DFT results

Q: What does r2SCAN give for WC-type MoN in P6̄m2?
A: The conventional cell volume is 20.14 Å³ and the number of formula units Z is 1.

Task: estimate the PBEsol result for Ru₃Nb₂Ti in P4/mmm.
Answer: unit cell volume (6 atoms) 89.98 Å³ and volume per atom 15.00 Å³

Q: What does r²SCAN+SOC give for W2IrPt in Pmmm?
A: The cell volume V (Z = 1) is 60.24 Å³.

Task: estimate the r2SCAN result for Na5LaW4O16 in I41/a.
Answer: unit-cell volume (Z = 4) 1551 Å³

Task: estimate the r²SCAN+rVV10 result for rock salt SiTe.
Answer: conventional cell volume 190.8 Å³ and number of formula units Z 4

Q: What does PET-OMAD-S (machine-learned potential) give for ZnAuLaCa in F4̄3m?
A: The volume of the conventional unit cell (Z = 4) is 390.7 Å³.

Q: What does r²SCAN+U give for MgCoC₂O₆ in R3̄?
A: The cell volume V (hexagonal axes) is 279.6 Å³ and the number of atoms in the cell is 30.

Task: estimate the r²SCAN+rVV10 result for Ga₂Ba₃As₄ in C2/m.
Answer: volume of the conventional unit cell (18 atoms) 522.4 Å³ and volume per atom 29.02 Å³

Task: estimate the PET-OMat-S (machine-learned potential) result for WNiB₂ in Pm.
Answer: unit-cell volume (4 atoms) 37.84 Å³

Task: estimate the HSE06 result for CoCr₃Nb₂ in R3̄m.
Answer: conventional cell volume (hexagonal axes, 18 atoms) 236.9 Å³

Task: estimate the BEEF-vdW result for Ba5SrLu4O10Te2 in I4mm.
Answer: volume of the conventional unit cell (44 atoms) 916.3 Å³

Task: estimate the LDA result for Mn2ZrPbO6 in R3.
Answer: unit cell volume (hexagonal axes) 339.9 Å³ and number of formula units Z 3